Calculated properties

| Compound | Symmetry | Method | Result |
|---|---|---|---|
| CuSi2P3 | Cc, No. 9 | DFT (r2SCAN) | energy above hull (E_hull) 0.0 meV per atom; cohesive energy 4.17 eV/atom; calculated density 3.30 g cm⁻³ |
| perovskite GdGaO3 | - | DFT (r2SCAN) | energy above hull (E_hull) 24 meV per atom; cohesive energy 6.02 eV/atom; calculated density 8.14 g cm⁻³ |
| RbSrVBr6 | P-31c, No. 163 | r²SCAN+U+rVV10 | energy above hull (E_hull) 72 meV per atom; calculated density 3.60 g cm⁻³ |
| LiWSb2O8 | Cmmm, No. 65 | r²SCAN+U | energy above hull (E_hull) 91 meV per atom; calculated density 6.89 g cm⁻³ |
| Ca3UNp2N6 | C2/m | DFT (r2SCAN) | energy above hull (E_hull) 11 meV per atom; cohesive energy 5.65 eV/atom; calculated density 8.30 g cm⁻³ |
| CsBaPuCl6 | P-31c, No. 163 | r²SCAN+rVV10 | energy above hull (E_hull) 92 meV per atom; cohesive energy 4.19 eV/atom; calculated density 3.50 g cm⁻³; ΔEf with SOC -2.561 eV/atom |
| NaEuCr2O8 | I-4 | DFT (r2SCAN) | energy above hull (E_hull) 21 meV per atom; cohesive energy 4.97 eV/atom; calculated density 4.57 g cm⁻³ |
| PbAlO(AsO4) | C2/c, No. 15 | DFT (r2SCAN) | energy above hull (E_hull) 52 meV per atom; cohesive energy 4.90 eV/atom; calculated density 6.53 g cm⁻³; ΔEf with SOC -1.927 eV/atom |
| NaY(PO4)F | C2/m, No. 12 | DFT (r2SCAN) | energy above hull (E_hull) 2 meV per atom; cohesive energy 5.81 eV/atom; calculated density 3.90 g cm⁻³ |
| Cs2CeCl5 | Pnma | r²SCAN+U | energy above hull (E_hull) 0.0 meV per atom; calculated density 3.55 g cm⁻³ |
| Cs2SrPu2O7 | Aem2, No. 39 | r²SCAN+U | energy above hull (E_hull) 21 meV per atom; calculated density 7.19 g cm⁻³ |
| Ca(BF4)2 | C2/m, No. 12 | DFT (r2SCAN) | energy above hull (E_hull) 37 meV per atom; cohesive energy 5.38 eV/atom; calculated density 2.51 g cm⁻³ |